Calculated properties

We ran r2SCAN on MgCd2S3 (Cmc2_1) (at 300 kelvin) and found that its frequency below which heat is carried in 100 nm grains (50%) is 43 cm-1 and its frequency below which heat is carried in 100 nm grains (90%) is 99 cm-1.